AlNaSbH (P6₃mc, no. 186) by CAM-B3LYP → mean atomic volume 22.4 Å³ per atom
Ga₂Te₃ (I4₁md, no. 109) by r²SCAN+rVV10 → mean atomic volume 34.6 Å³ per atom
BiPb₆Ca₃Sb₂ (C2/m, no. 12) by DFT-PBEsol (remark: without LO-TO splitting) → highest phonon wavenumber at q = 0 (without LO–TO splitting) 163 1/cm
Ni₂Er₇Te₂ (Imm2, no. 44) by DFT-r2SCAN (remark: 4f levels left out) → calculated band gap 0.00 eV
Sr4Ca3Sn3N2 (Cmmm) by DFT-r2SCAN → mean atomic volume 27.1 Å³ per atom
NbW2Se4S2 (R3m) by r²SCAN+rVV10 → Nb 4d contribution to N(EF) in states per eV per Nb atom 1.63, W 5d contribution to N(EF) in states per eV per W atom 0.15, Se 4p contribution to N(EF) in states per eV per Se atom 0.031, S 3p contribution to N(EF) in states per eV per S atom 0.20
V₂CSe₂ (R-3m, no. 166) by r²SCAN+rVV10 → unscreened plasma frequency 1.89 eV, r.m.s. Fermi speed 3.16 ×10⁵ m/s, ρλ 48.0 ×10⁻¹⁶ Ω m², smallest intraband plasma frequency 0.74 eV, largest principal plasma frequency 2.26 eV, product of resistivity and electron mean free path along the most favourable axis 34.0 ×10⁻¹⁶ Ω m²
CuSiSO₂ (Pmc2₁, no. 26), at 1 GPa by rVV10 (remark: doubtful: the k-mesh, or the interpolation on it, may be too coarse) → net magnetic moment μ 0.08 μ_B/atom
gamma-AgI, electron transport by r²SCAN + spin-orbit coupling → (PF/τ)_max (300 K) 1.8 ×10¹⁰ W/(m K² s), (PF/τ)_max (600 K) 4.9 ×10¹⁰ W/(m K² s), (PF/τ)_max (900 K) 8.8 ×10¹⁰ W/(m K² s)
TaTlOBr₄ (C2, no. 5) by DFT-HSE06 → calculated band gap 2.16 eV
AlPSe3S (P1), (1-11) surface, ending in half a plane of Se over AlP, from the bulk band edges by DFT-HSE06 → surface electron affinity χ 5.21 eV
PtNiW₂ (Pmmm, no. 47) by LAK (remark: doubtful: it includes the strain energy of another functional's geometry) → formation enthalpy 0.04 eV per atom
type-I clathrate Ga₃Ba₄Si₂₀ by DFT-r2SCAN (remark: metallic, and in good metals electrons carry most of the heat) → Pugh's ratio B/G 1.42, longitudinal acoustic velocity 6.32 km s⁻¹, S-wave velocity VS 3.81 km s⁻¹, mean acoustic wave velocity 4.21 km s⁻¹, Debye temp. 454 K, lower limit of lattice thermal conductivity 1.0 W/(m K)
MnLa₂CaO₆ (R-3, no. 148) by r²SCAN+U → avg. Bader vol. (Ca) 10.4 Å^3, avg. Bader vol. (La) 18.5 Å^3, avg. Bader vol. (Mn) 6.5 Å^3, avg. Bader vol. (O) 12.8 Å^3
SnO2 (Fd-3m), (001) surface, 4.5 Å film by SevenNet-l3i5 (machine-learned potential) → surface energy 0.78 J/m²
W₀.₅Mo₀.₅S₂/MoTe₂ van der Waals heterostructure by HSE06 with r²SCAN's spin-orbit shift → calculated energy gap of the bottom layer 1.37 eV, calculated energy gap of the top layer 2.05 eV
GaIr₆Fe₅ (Cmmm, no. 65) by DFT-r2SCAN → formation enthalpy -0.25 eV per atom
ZnPt₃Sr₂Si₄ (P-4m2, no. 115) by Ziman's formula (on r²SCAN's electron-phonon coupling, with PBEsol's spin-orbit correction) → relative increase in electron-phonon resistivity with temperature at room temperature in r²SCAN (spin-orbit correction included, if any) 0.363 % per K
AgTlTe (Pnma, no. 62), Te-site F (F_Te) by r²SCAN+rVV10 with HSE06 band edges → zero-phonon transition energy for hole capture by the q = 0 defect 0.86 eV, relaxation energy E_rel (hole capture, initial charge 0) 0.16 eV, vertical emission energy for radiative hole capture by the 0 state 0.70 eV, PL band width W(300 K) for hole capture by the 0 state 0.22 eV
CdCaCs₂P₂ (P-4m2, no. 115) by r²SCAN+rVV10 → main component Vzz of the EFG tensor at Cs 1.45 ×10²¹ V/m², Cs-site field-gradient asymmetry parameter 0.52, magnitude of CQ(Cs) 0.120 MHz, highest zero-field quadrupole resonance frequency of the Cs nuclei 0.025 MHz, main component Vzz of the EFG tensor at Ca 1.26 ×10²¹ V/m², Ca-site field-gradient asymmetry parameter 0.00
PtTi₆Ge₂ (P-62m, no. 189), neutral Ge vacancy (V_Ge), 27-atom cell by DFT-r2SCAN → average outward breathing displacement of the defect's nearest neighbours 0.026 Å, largest displacement of a host atom 0.123 Å
NpRb₄Se₅ (I4, no. 79) by DFT-HSE06 → calculated Eg (direct) 0.38 eV
Ag₂BaSiTe₃Se (Cm, no. 8) by r²SCAN and r²SCAN+rVV10 → high-frequency dielectric constant 7.87, ionic permittivity 4.31, refractive index n 2.81, linear birefringence 0.332, sub-bandgap reflectance 0.225, αe 39.9 Å³ per formula unit
InScF₆ (R-3, no. 148) by derived from HSE06, and from the study of self-trapping (r²SCAN, with the carrier's self-interaction removed), with any spin-orbit correction → calculated bandgap with any SOC correction, minus the depth of the hole polaron level 3.90 eV